Simulation summary

r²SCAN run on scandium palladium silicide (ScPd2Si2) (I4/mmm) finished: states at the Fermi level = 0.51 per eV per atom
r²SCAN run on Y6Ge3AsS2 (C2/m) finished: states at the Fermi level = 0.37 per eV per atom
r2SCAN+rVV10 run on La4AsS3 (Pm-3m) finished: states at the Fermi level = 0.46 per eV per atom
r²SCAN run on Ba2PdAu4Ge3 (P-4m2) finished: states at the Fermi level = 0.47 per eV per atom
r²SCAN run on titanium niobium tin carbide (Ti3NbSn2C2) (P3m1) finished: states at the Fermi level = 0.49 per eV per atom
r²SCAN run on intermetallic Cu5Al (Amm2) finished: states at the Fermi level = 0.26 per eV per atom
r²SCAN run on Ti4AlC2Sb (P-6m2) finished: states at the Fermi level = 0.36 per eV per atom
r²SCAN run on intermetallic Fe2Co2Pt3 (Cmmm) finished: states at the Fermi level = 0.47 per eV per atom
r²SCAN run on intermetallic La3ZnAl2 (P-3m1) finished: states at the Fermi level = 0.82 per eV per atom
r2SCAN+rVV10 run on In4Se5S (C2/m) finished: states at the Fermi level = 0.008 per eV per atom
r²SCAN run on intermetallic La3Pd2Cu9 (Immm) finished: states at the Fermi level = 0.38 per eV per atom
r²SCAN run on intermetallic NiRuIr2 (P4/mmm) finished: states at the Fermi level = 1.17 per eV per atom
r²SCAN run on intermetallic V2PdPt3 (Cmmm) finished: states at the Fermi level = 0.90 per eV per atom
r²SCAN run on intermetallic ThZr2Sn (Cmcm) finished: states at the Fermi level = 0.72 per eV per atom
r²SCAN run on palladium zirconium sulfide (PdZr2S4) (Fd-3m) finished: states at the Fermi level = 0.13 per eV per atom
r²SCAN run on intermetallic BaLa2Ag2In2 (R-3m) finished: states at the Fermi level = 0.68 per eV per atom